First-principles data

Crystal & Symmetry & System & Method & Long-time d-shell moment in the paramagnet (maximum over sites) [μB] & max. d-shell μ_inst [μB] & Quasiparticle mass enhancement \\
\hline
SrYMg4Co2 & Amm2 & at the lattice parameters of SrYMg4Pt2 & PBEsol+DMFT & 0.615 & 1.400 & 1.596 \\